First-principles data

With DFT (PBEsol), we obtain for CuAlSeTe (I212121) a calculated widest gap near the Fermi level of 0.709 eV and a calculated gap between filled and empty levels of 0.709 eV.
With r2SCAN+rVV10, we obtain for K2YGaCl6 (No. 146) an electrons per atom (filled shells, K 3p) of 6.0, a band centre from the valence band top (filled shells, K 3p) of -12.49 eV, an electrons per atom (filled shells, Y 4d) of 1.6, an electrons per atom (filled shells, Ga 4s) of 1.9, a band centre from the valence band top (filled shells, Ga 4s) of -2.42 eV and an electrons per atom (filled shells, Ga 4p) of 0.8.
With r2SCAN+rVV10, we obtain for LaTe2S (No. 63) a unscreened plasma energy of free electrons of 6.48 eV, a least unscreened plasma energy over polarisations of 0.23 eV, a lowest plasmon of 15.25 eV, a plasmonic quality −ε1/ε2 at 633 nm of 1.1 and a sunlight absorbed by an opaque piece of 38 %.
With r2SCAN meta-GGA, we obtain for LaTaSn (No. 129) a field gradient Vzz (La) of -2.36 ×10²¹ V/m², a field gradient's asymmetry (La) of 0.00, a quadrupole coupling size (La) of 11.7 MHz, a highest NQR line (La) of 2.51 MHz, a field gradient Vzz (Ta) of 6.71 ×10²¹ V/m² and a field gradient's asymmetry (Ta) of 0.00.
With HSE06 hybrid DFT, we obtain for SrPbMn2Cl8 (No. 119) a calculated least direct gap of 4.74 eV and a calculated band gap with spin-orbit coupling of 3.88 eV.
Calculations on Ag2CuF4 (No. 12) with r2SCAN meta-GGA yield a hole mass (along b) of 1.0 m_e and a hole mass (along c) of 6.0 m_e.
Calculations on Na2Sc2TiS6 (No. 12) with r2SCAN meta-GGA yield a nearest neighbours (Ti–S) of 2.45 Å, a nearest neighbours (Sc–S) of 2.57 Å and a nearest neighbours (Na–S) of 2.84 Å.
Calculations on RbPbBi (P63mc) with SevenNet-0 (machine-learned potential) (remark: without LO-TO splitting) yield a top optical phonon of 94 cm-1.
Calculations on Zr3SnO8 (I-42m) with r2SCAN meta-GGA yield a mean Bader charge (Zr) of 2.71 e, a mean Bader charge (Sn) of 2.55 e and a mean Bader charge (O) of -1.33 e.
With r2SCAN meta-GGA, we obtain for amorphous Si89Y6Al5 oxynitride with 30% N (remark: a learned potential made the glass) a static dielectric constant of 6.24.
With DD-RSH-CAM, we obtain for a substitutional Li impurity at the Cd site in CdPdF6 (No. 148) (remark: further charges may be stable) a transition level above valence band (+1/0) of 1.44 eV, a transition level below conduction band (+1/0) of 5.84 eV, a transition level above valence band (0/-1) of 2.38 eV and a transition level below conduction band (0/-1) of 4.89 eV.
With r2SCAN+rVV10, we obtain for Bi2Te7Cl8 (No. 2) a mean Bader charge (Bi) of 1.75 e, a mean Bader charge (Te) of 0.22 e and a mean Bader charge (Cl) of -0.63 e.